Calculated properties

At the r²SCAN+rVV10 level, CuSeTeY (space group P2_1/c) shows a total spin moment per formula unit of 0.00 μB. According to PBEsol, Nb3VO8 (space group Cmmm) (remark: other calculations of this phase find no net moment) has a total spin moment per formula unit of 3.14 μB. At the r2SCAN level, Ba2ScGaO5 (space group Imma) shows a total spin moment per formula unit of 0.00 μB. At the r²SCAN+rVV10 level, NdS2Tl (space group R-3m) (remark: 4f moments left out) shows a total spin moment per formula unit of 0.00 μB. At the HSE06 level, ZnBe3Te4 (space group Pmn21) shows a total spin moment per formula unit of 0.00 μB. At the r2SCAN level, VNi15Ge4 (space group P4/mmm) shows a total spin moment per formula unit of 0.00 μB. According to r²SCAN+rVV10, AgP2SbSe6 (space group P-31c) has a total spin moment per formula unit of 0.00 μB. According to HSE06, D019 Fe3Ge has a total spin moment per formula unit of 8.06 μB. According to r2SCAN, AcS8Ti4 (space group R-3m) has a total spin moment per formula unit of 0.09 μB. At the PBE+D3(BJ) level, SSeV (space group P-3m1) (remark: another spin order may be lower) shows a total spin moment per formula unit of 0.84 μB. According to r2SCAN, CrO28Ta7Zn8 (space group P1) (remark: the magnetic order is undecided) has a total spin moment per formula unit of 1.00 μB. At the r²SCAN+rVV10 level, MgPt2Sn2Zn (space group I-42d) shows a total spin moment per formula unit of 0.00 μB.